Crystal; Symmetry; Method; Result
PdAg; I4₁/amd, No. 141; r2SCAN; "average Bader charge of Pd -0.12 e; average Bader charge of Ag 0.12 e"
CsK₂Yb(PO₄)₂; P-3m1, No. 164; r2SCAN; "average Bader charge of Cs 0.88 e; average Bader charge of K 0.87 e; average Bader charge of Yb 2.25 e; average Bader charge of P 3.86 e; average Bader charge of O -1.58 e"
Sr₂RhH₇; C2/c, No. 15; r2SCAN; "average Bader charge of Sr 1.55 e; average Bader charge of Rh 0.11 e; average Bader charge of H -0.46 e"
potassium pentavanadate; P31m, No. 157; r2SCAN; "average Bader charge of K 0.90 e; average Bader charge of V 2.29 e; average Bader charge of O -1.01 e"
SrPtPuO6; P-31c; r2SCAN; "average Bader charge of Sr 1.70 e; average Bader charge of Pt 1.63 e; average Bader charge of Pu 2.62 e; average Bader charge of O -0.99 e"
Hg₂Mo₂O₇; P2/c, No. 13; r2SCAN; "average Bader charge of Hg 0.68 e; average Bader charge of Mo 2.82 e; average Bader charge of O -1.00 e"
SrMnF₆; P-31c, No. 163; r²SCAN+U; "average Bader charge of Sr 1.78 e; average Bader charge of Mn 2.29 e; average Bader charge of F -0.68 e"
Rb₃PrNd₂Te₆; C2/m, No. 12; r²SCAN+rVV10; "average Bader charge of Rb 0.78 e; average Bader charge of Pr 1.79 e; average Bader charge of Nd 1.79 e; average Bader charge of Te -1.29 e"
SrNiSn; P4/nmm, No. 129; r2SCAN; "average Bader charge of Sr 1.31 e; average Bader charge of Ni -0.51 e; average Bader charge of Sn -0.80 e"
Sc₅TiIr₆; Immm, No. 71; r2SCAN; "average Bader charge of Sc 1.63 e; average Bader charge of Ti 1.60 e; average Bader charge of Ir -1.63 e"
CmVS₃; Pnma, No. 62; r2SCAN; "mean net Bader charge per curium atom 1.86 e; average Bader charge of V 1.50 e; average Bader charge of S -1.12 e"
Y₄NS₃; I4/mmm, No. 139; r2SCAN; "average Bader charge of Y 1.76 e; average Bader charge of N -2.03 e; average Bader charge of S -1.67 e"
SrAgAs; P21/m; r2SCAN; "average Bader charge of Sr 1.39 e; average Bader charge of Ag -0.12 e; average Bader charge of As -1.28 e"
SrAg₂MgF₆; P2₁/c, No. 14; r2SCAN; "average Bader charge of Ag 0.76 e; average Bader charge of Sr 1.70 e; average Bader charge of Mg 1.79 e; average Bader charge of F -0.84 e"
KTlGa₂I₄; P2/m, No. 10; r²SCAN+rVV10; "average Bader charge of K 0.82 e; average Bader charge of Tl 0.57 e; average Bader charge of Ga 0.57 e; average Bader charge of I -0.63 e"
GdBi₂O₄Cl; P4/mmm, No. 123; r2SCAN; "average Bader charge of Gd 2.21 e; average Bader charge of Bi 1.89 e; average Bader charge of O -1.30 e; average Bader charge of Cl -0.78 e"